Simulation summary

Crystal	Symmetry	Method	Scattering efficiency of the most intense Raman band [×10⁻⁹ per cm per sr]	Spectrally integrated Raman efficiency (all bands) [×10⁻⁹ per cm per sr]
Mn3AuN	Pm-3m	r2SCAN meta-GGA	0	0
PtNi₇	Fm3̄m	r2SCAN meta-GGA	0	0